crystal & space group & method & remark & result \\
\hline
zinc blende Sn0.5Ge0.5 & - & MACE-MPA-0 (machine-learned potential) & - & volume of the conventional unit cell 227.8 Å³; number of atoms in the cell 8; volume per atom 28.48 Å³ \\
barium zinc fluoride & Cmc21 & BLYP & - & unit-cell volume 388.8 Å³; number of formula units Z 4 \\
CdAlBiTe & R3m & r2SCAN+rVV10 & - & cell volume (hexagonal axes) 396.7 Å³; number of atoms in the cell 12 \\
ilmenite-type lithium tantalate & - & revPBE & - & unit cell volume (hexagonal axes) 358.7 Å³; number of formula units Z 6 \\
Ta3Nb5Pb & Imm2 & r²SCAN & - & conventional cell volume 337.5 Å³; number of formula units Z 2 \\
Ge3SiO8 & Cmmm & CHGNet 0.3.0 (machine-learned potential) & - & cell volume V 222.9 Å³; number of formula units Z 2 \\
B2 iron monosilicide & - & HSE & - & cell volume V 19.89 Å³; number of formula units Z 1; volume per atom 9.943 Å³ \\
Fe2NiGa & F-43m & r2SCAN+rVV10 & - & unit-cell volume 185.2 Å³; number of formula units Z 4; volume per atom 11.57 Å³ \\
Ba2SbVO6 & Amm2 & PET-OMat-S (machine-learned potential) & - & volume of the conventional unit cell 499.2 Å³; number of atoms in the cell 20; volume per atom 24.96 Å³ \\
AgBe2AlO4 & P-3m1 & r2SCAN+rVV10 & - & unit cell volume (Z = 1) 70.40 Å³; volume per atom 8.800 Å³ \\
Sr3PbO4 & Pm-3m & r²SCAN & - & conventional cell volume (8 atoms) 138.4 Å³ \\
bytízite (Cu3SbSe3) & - & revPBE & - & unit cell volume 616.3 Å³; number of atoms in the cell 28 \\
CSi3 & P3m1 & GFN1-xTB (tight binding) & - & unit cell volume 65.15 Å³; number of atoms in the cell 4 \\
LaNiGa2 & Cmcm & r²SCAN & - & unit-cell volume (16 atoms) 308.6 Å³ \\
BiScN2 & R-3m & r2SCAN+rVV10 & - & volume of the unit cell (hexagonal axes, 12 atoms) 166.4 Å³; volume per atom 13.87 Å³ \\
Ho2Mn3Si & Cmcm & GGA-PBE & - & unit cell volume (24 atoms) 401.0 Å³; volume per atom 16.71 Å³ \\
HfMnPd6 & P4/mmm & LDA & - & unit cell volume 115.8 Å³; number of atoms in the cell 8 \\
Nb3Rh & Fm-3m & GGA-PBEsol & - & conventional cell volume 261.2 Å³; number of formula units Z 4 \\
MnPd6Zn5 & Cmmm & r²SCAN & - & unit cell volume 338.2 Å³; number of atoms in the cell 24 \\
AgAl & P2/m & EAM (force field) & doubtful: it relaxed to a cell whose proportions differ from the given one's by over 8% & cell volume (Z = 3) 100.1 Å³ \\
CsK2I3 & P-3m1 & r²SCAN & - & unit cell volume 294.3 Å³; number of atoms in the cell 6; volume per atom 49.05 Å³ \\
GeSb2Se6 & C2/m & r2SCAN+rVV10 & - & unit cell volume 462.8 Å³; number of atoms in the cell 18 \\
WMoSe6 & Amm2 & GGA-PBEsol & - & volume of the unit cell 472.4 Å³; number of formula units Z 2; volume per atom 29.52 Å³ \\
Ti2CuAl & P4/mmm & PET-OMat-S (machine-learned potential) & - & unit cell volume 60.84 Å³; number of formula units Z 1; volume per atom 15.21 Å³ \\